Calculated properties

YZr3N (Pm-3m), (211) surface / r²SCAN / surface energy: 1.42 J/m2